| Crystal | Space group | Theory | Remark | Result |
|---|---|---|---|---|
| TaW₂Nb intermetallic | F4̄3m | PBE+SOC | - | volume of the conventional unit cell 270.9 Å³; number of formula units Z 4 |
| cesium cadmium iodide (CsCdI₃) | C2/m | r2SCAN+rVV10 | - | unit cell volume 908.0 Å³; number of formula units Z 4; volume per atom 45.40 Å³ |
| Si₃GeC₄ | P3m1 | r²SCAN | - | unit-cell volume 85.75 Å³; number of formula units Z 1 |
| ScMg₂Pd₃ intermetallic | P4/mmm | r²SCAN | - | unit-cell volume 98.94 Å³; number of atoms in the cell 6 |
| SnZnCu₂S₃Se | P1 | PBEsol | - | cell volume 161.7 Å³; number of atoms in the cell 8 |
| lutetium carbide (Lu₄C₃) | Pm3̄m | r²SCAN | - | unit cell volume (7 atoms) 115.6 Å³ |
| titanium arsenide (TiAs) | P6̄m2 | HSE06 | - | unit-cell volume 34.60 Å³; number of atoms in the cell 2 |
| sodium bismuth oxide (Na₂BiO₃) | C2 | r²SCAN | - | conventional cell volume (24 atoms) 330.2 Å³ |
| CaAl₂La intermetallic | Fm3̄m | r²SCAN | - | cell volume (Z = 4) 426.1 Å³ |
| Sr₆N₂Te₃ | I4/mmm | r2SCAN+rVV10 | - | volume of the conventional unit cell 670.8 Å³; number of formula units Z 2; volume per atom 30.49 Å³ |
| TiCo intermetallic | Pm3̄m | PBE | not the ground state | unit cell volume 26.60 Å³; number of formula units Z 1 |
| aluminum gallium antimonide (AlGaSb₂) | P4̄m2 | r²SCAN | - | unit-cell volume 116.7 Å³; number of formula units Z 1 |
| molybdenum gallium carbide (Mo₂Ga₂C) | P6₃/mmc | BEEF-vdW | - | unit-cell volume (Z = 2) 148.1 Å³ |
| hexagonal Gd2O3 | P-3m1 | MACE-MPA-0 (machine-learned potential) | - | cell volume 72.16 Å³; number of formula units Z 1 |
| Cd2Zn2SeTe3 | Cm | AM05 | - | unit cell volume 487.8 Å³; number of formula units Z 2 |
| rubidium indium chromium fluoride (RbInCrF₄) | Cm | r2SCAN+U | - | unit-cell volume 281.3 Å³; number of atoms in the cell 14 |
| TaSi2 | Pnma | PET-OMat-S (machine-learned potential) | - | volume of the unit cell 186.0 Å³; number of formula units Z 4 |
| ZrBaAs₂O₈ | C2/m | MACE-MPA-0 (machine-learned potential) | - | volume of the conventional unit cell 407.4 Å³; number of atoms in the cell 24 |
| ZnCdSi₂O₆ | P3m1 | MACE-MPA-0 (machine-learned potential) | - | unit cell volume 106.5 Å³; number of atoms in the cell 10; volume per atom 10.65 Å³ |
| barium gallium telluride (BaGa₂Te₄) | I422 | r2SCAN+rVV10 | - | volume of the unit cell (14 atoms) 486.5 Å³ |
| GeN₃Cl | P2₁/m | r²SCAN | doubtful: it relaxed to a cell whose proportions differ from the given one's by over 8% | cell volume V 182.0 Å³; number of formula units Z 2 |
| titanium niobium carbide (TiNbC₂) | P4/mmm | PBE | - | conventional cell volume 43.05 Å³; number of atoms in the cell 4 |
| GeSSe | P3m1 | PBE+D3(BJ) | - | cell volume V 62.33 Å³; number of atoms in the cell 3 |
| NiAs-type NiTe | P6₃/mmc | PBEsol | - | cell volume V (4 atoms) 70.78 Å³ |